Computed values

Ho₄O₄(BO₃)Cl (space group P2₁/c) by DFT-HSE06 (remark: 4f levels left out) -> computed smallest direct gap 6.47 eV